Within DFT-r2SCAN, CaSb10O10S6 in C2/c is found to have a nearest neighbours (Sb–O) of 1.97 Å, a nearest neighbours (Sb–S) of 2.38 Å and a nearest neighbours (Ca–O) of 2.42 Å.
Within r2SCAN+U, GaCrCl2F in P4/mmm is found to have a nearest neighbours (Cr–F) of 1.94 Å, a nearest neighbours (Cr–Cl) of 2.57 Å and a nearest neighbours (Ga–Cl) of 3.22 Å.
Cs2AgCrCl6 in Fm-3m was studied in r2SCAN+U+rVV10, where its nearest neighbours (Cr–Cl) equals 2.38 Å, its nearest neighbours (Ag–Cl) equals 2.70 Å and its nearest neighbours (Cs–Cl) equals 3.59 Å.
Within DFT-r2SCAN, Al4NiLa3 in Pmmn is found to have a nearest neighbours (Ni–Al) of 2.55 Å and a nearest neighbours (La–Ni) of 2.69 Å.
Within DFT-r2SCAN, MoCa3O6 in R-3 is found to have a nearest neighbours (Mo–O) of 1.92 Å and a nearest neighbours (Ca–O) of 2.30 Å.
Within DFT-r2SCAN, V3CrPt12 in P4/mmm is found to have a nearest neighbours (V–Pt) of 2.70 Å, a nearest neighbours (Pt–Pt) of 2.74 Å and a nearest neighbours (Cr–Pt) of 2.75 Å.
Within r2SCAN+U, In2NiBiO6 in R3 is found to have a nearest neighbours (Ni–O) of 2.11 Å, a nearest neighbours (In–O) of 2.13 Å and a nearest neighbours (Bi–O) of 2.20 Å.
HfSc2YP4 in P2/m was studied in DFT-r2SCAN, where its nearest neighbours (Sc–P) equals 2.63 Å, its nearest neighbours (Hf–P) equals 2.66 Å and its nearest neighbours (Y–P) equals 2.74 Å.
Within r2SCAN+U, CoCrB2O6 in R-3 is found to have a nearest neighbours (B–O) of 1.37 Å, a nearest neighbours (Co–O) of 1.93 Å and a nearest neighbours (Cr–O) of 2.00 Å.
Within DFT-r2SCAN, RuGdEuH6 in F-43m is found to have a nearest neighbours (Ru–H) of 1.73 Å, a nearest neighbours (Eu–H) of 2.58 Å and a nearest neighbours (Gd–H) of 2.58 Å.
CuCr4VSe8 in F-43m was studied in DFT-r2SCAN, where its nearest neighbours (Cu–Se) equals 2.42 Å, its nearest neighbours (V–Se) equals 2.43 Å and its nearest neighbours (Cr–Se) equals 2.51 Å.
Within r2SCAN+rVV10, Gd6CoTe2 in P-62m is found to have a nearest neighbours (Gd–Co) of 2.82 Å and a nearest neighbours (Gd–Te) of 3.23 Å.
Within r2SCAN+rVV10, Na2GaAlTe4 in I-4 is found to have a nearest neighbours (Al–Te) of 2.61 Å, a nearest neighbours (Ga–Te) of 2.62 Å and a nearest neighbours (Na–Te) of 3.09 Å.
Within DFT-r2SCAN, cubic double perovskite Sr2CdWO6 in Fm-3m is found to have a nearest neighbours (W–O) of 1.91 Å, a nearest neighbours (Cd–O) of 2.21 Å and a nearest neighbours (Sr–O) of 2.91 Å.
MnCd4S5 in R3m was studied in r2SCAN+rVV10, where its nearest neighbours (Mn–S) equals 2.40 Å and its nearest neighbours (Cd–S) equals 2.52 Å.
Within DFT-r2SCAN, Zn6MnHf2 in P-3m1 is found to have a nearest neighbours (Mn–Zn) of 2.49 Å and a nearest neighbours (Hf–Zn) of 2.93 Å.